Simulation summary

Cu2Mn(AsO4)2 [P-1] by r2SCAN+U => mean electron mass 5.30 electron masses
orthorhombic AuSn₄(110) on top of 4H-CdBr₂(0001) [4H polytype] by r2SCAN+rVV10 => shortest distance across 3.52 Å, interface dipole 0.06 eV